Simulation summary

non-crystalline ZrO2-Ta2O5 (molar ratio 73.4:26.6) / r2SCAN with HSE06's shift (remark: a learned potential made the glass) / theoretical Tauc gap 4.829 eV / optical constant n at 633 nm 2.174
cubic MgLa3N in Pm-3m, no. 221 / GGA-PBEsol / lowest ω_opt(Γ) (< 0 if imaginary) 74.33 cm-1
scheelite-type UGeO4 / r2SCAN+U / Vzz(Ge) 5.92 ×10²¹ V/m² / EFG asymmetry parameter η at the Ge site 0.09 / magnitude of the Ge quadrupole coupling constant 28.1 MHz / Ge NQR frequency ν_NQR (highest line) 4.67 MHz / Vzz(O) 9.49 ×10²¹ V/m² / EFG asymmetry parameter η at the O site 0.38
tetragonal BaSrAg2Se2F2 in P4mm, no. 99, electron transport / HSE06 + SOC / thermopower at 600 K for a doping level of 1e+18 cm⁻³ -436 uV/K / thermopower at 600 K for a doping level of 1e+19 cm⁻³ -243 uV/K / thermopower at 600 K for a doping level of 1e+20 cm⁻³ -89 uV/K
BaMg(CO3)2 in R-3, Ni on Mg's site, in the growth that favours it most / r2SCAN with HSE06 band edges / formation energy E_f of the defect with charge +1 for a Fermi level at the top of the valence band -0.45 eV / formation energy E_f of the defect with charge 0 for a Fermi level at the top of the valence band 0.46 eV / formation energy E_f of the defect with charge -1 for a Fermi level at the top of the valence band 5.36 eV / formation energy E_f of the defect with charge -2 for a Fermi level at the top of the valence band 10.44 eV
hexagonal AgCu2 in P6_3/mmc, no. 194 / HSE / theoretical band gap 0.00 eV
Yb3Si5 on AlP(001) / r2SCAN with HSE06 band edges (remark: this method failed a lab check: a barrier's change between two contacts on one III–V crystal; this method failed a lab check: a barrier's change between two nitrides or other such compounds on Si or Ge) / n-SBH 0.27 eV / p-SBH 1.99 eV
monoclinic SnTa2O6 in C2/c, no. 15, neutral vacancy on the oxygen sublattice (VO), 8f (0.07, 0.08, 0.59), under oxygen-rich growth conditions / r²SCAN / defect formation energy (no ionic relaxation) 5.96 eV / change in net magnetic moment 0.0 Bohr magnetons